compound; functional; interface energy [J/m²]
ScCu2Ga contact to Si(110); r²SCAN; 0.46
Hf2Pd contact to BP(001); r²SCAN; 0.57
AuSn contact to ZnO(0001); r²SCAN; 0.99
Pt3Si contact to GaN(0001); r²SCAN; 1.17
Sr on InGaAs2(001); r²SCAN; -3.13
Na contact to In2AsP(110); r²SCAN; -0.89
Ni2B contact to c-BN(001); r²SCAN; 3.96
Y3Au2 contact to SiGe(100); r²SCAN; -0.95